When Y3Si (#166) is calculated with DFT-r2SCAN, the E_form is -0.18 eV atom⁻¹.

When beta-ZrI2 is calculated with r²SCAN+rVV10, the E_form is -1.05 eV atom⁻¹. In the lab, ZrI2 (phase not stated) shows a formation enthalpy of -62 kcal/mol (298 K).

We ran mBEEF on Ti2FeCo (#123) (remark: doubtful) and found that its E_form is -0.47 eV atom⁻¹.

When Ba3ScU2O9 (#8) is calculated with r²SCAN+U, the E_form is -3.53 eV atom⁻¹.

When CsNaTe (P4/nmm) is calculated with HSE06+D3, the E_form is -1.21 eV atom⁻¹.

We ran DFT-r2SCAN on KZnAs (#194) and found that its E_form is -0.61 eV atom⁻¹.

When LaPdAuSn (P63mc) is calculated with DFT-r2SCAN, the E_form is -0.80 eV atom⁻¹.

When NiF4 (#12) is calculated with r²SCAN+U+rVV10, the E_form is -1.33 eV atom⁻¹.

We ran DFT-PBEsol on Mg2Hg2S3Se (#160) and found that its E_form is -0.77 eV atom⁻¹.

When In7NP3As3 (R3m) is calculated with WC (remark: doubtful: it includes the strain energy of another functional's geometry), the E_form is -0.11 eV atom⁻¹.

We ran revPBE+D3 on hexagonal MnPtGa (P63/mmc) and found that its E_form is -0.46 eV atom⁻¹.

We ran DFT-r2SCAN on BiF3 (#194) and found that its E_form is -2.57 eV atom⁻¹. Experimentally, BiF3 (phase not stated) has a formation enthalpy of -900 kJ/mol (298 K).

When CaYbCu2Sb2 (#164) is calculated with DFT-r2SCAN, the E_form is -0.78 eV atom⁻¹.

We ran DFT-r2SCAN on Ba2In3Sn (#25) and found that its E_form is -0.65 eV atom⁻¹.

When RbPHS3 (C2/m) is calculated with DFT-r2SCAN, the E_form is -0.69 eV atom⁻¹.

We ran WC on ordered Ge0.8125Sn0.1875 (#160) (remark: doubtful: it includes the strain energy of another functional's geometry) and found that its E_form is 0.04 eV atom⁻¹.

We ran r²SCAN+rVV10 on SrTl2Po2 (#166) and found that its E_form is -0.83 eV atom⁻¹.

When Ga3Se2S (#156) is calculated with HSE06+D3(BJ), the E_form is -0.71 eV atom⁻¹.

We ran DFT-r2SCAN on Sr4AuCu3 (#25) and found that its E_form is -0.24 eV atom⁻¹.

When K2AcNpTe4 (#10) is calculated with r²SCAN+rVV10, the E_form is -1.59 eV atom⁻¹.

We ran DFT-PBEsol on KNaNb2Se6 (Pmm2) and found that its E_form is -0.72 eV atom⁻¹.

We ran DFT-r2SCAN on HfScCu (#123) and found that its E_form is -0.08 eV atom⁻¹.

When ScNiCuZn (F-43m) is calculated with DFT (LDA), the E_form is -0.35 eV atom⁻¹.

We ran r²SCAN+rVV10 on RbCaInBr6 (#163) and found that its E_form is -1.65 eV atom⁻¹.

When MgGa2GeP4 (#121) is calculated with DFT-r2SCAN, the E_form is -0.45 eV atom⁻¹.

We ran DFT (LDA) on In2Al2NAs3 (Amm2) and found that its E_form is -0.32 eV atom⁻¹.

We ran r²SCAN+rVV10 on CaLaTeSe (#160) and found that its E_form is -2.04 eV atom⁻¹.

We ran DFT-r2SCAN on Y2Ni2Ag3 (#65) and found that its E_form is -0.28 eV atom⁻¹.

When AgBiCu2F8 (I422) is calculated with DFT-r2SCAN, the E_form is -1.99 eV atom⁻¹.

We ran DFT-r2SCAN on Pt2WO5 (#1) and found that its E_form is -1.31 eV atom⁻¹.

We ran DFT-r2SCAN on Sc2Rh3Al (#65) and found that its E_form is -1.10 eV atom⁻¹.

When V6RuIr (#38) is calculated with DFT-r2SCAN, the E_form is -0.41 eV atom⁻¹.